Computed values

- TaTiAl8 (space group P2/m): PBE volume of the unit cell (10 atoms) 168.4 Å³, volume per atom 16.84 Å³